{"compound": "BaBi2O6", "space_group": "P-31m", "method": "PBEsol", "remark": "doubtful", "directionally averaged hole effective mass (harmonic mean) [m₀]": 3.313}
{"compound": "As2AuCs3K2", "space_group": "R-3m", "method": "r2SCAN+SOC", "directionally averaged hole effective mass (harmonic mean) [m₀]": 0.984}
{"compound": "BaMg3O6Sr2", "space_group": "C2", "system": "shear strain of +3% between the [100] and [010] directions", "method": "r2SCAN+D3(BJ)-ATM+SOC", "directionally averaged hole effective mass (harmonic mean) [m₀]": 2.917}
{"compound": "Mg3CdZn2S6", "space_group": "P3m1", "method": "PBEsol", "directionally averaged hole effective mass (harmonic mean) [m₀]": 0.598, "polycrystalline shear modulus in the Voigt-Reuss-Hill approximation [GPa]": 21.15, "Young's modulus E in the Hill approximation [GPa]": 57.10, "single-crystal elastic constant C11 [GPa]": 92.40, "single-crystal elastic constant C12 [GPa]": 50.48}
{"compound": "AsCF5N2OSe2", "space_group": "P2_1/c", "system": "at the lattice parameters of CAsF5N2OS2", "method": "HSE06+D3", "remark": "doubtful", "directionally averaged hole effective mass (harmonic mean) [m₀]": 8.665}
{"compound": "AgBaSbSe3", "space_group": "P2_1/m", "method": "LDA", "remark": "doubtful", "directionally averaged hole effective mass (harmonic mean) [m₀]": 0.837}
{"compound": "Mg6SnS8", "space_group": "Fm-3m", "method": "SCAN", "directionally averaged hole effective mass (harmonic mean) [m₀]": 0.802}
{"compound": "AlNaTe4Zn2", "space_group": "I-42m", "method": "mBJ", "directionally averaged hole effective mass (harmonic mean) [m₀]": 0.504}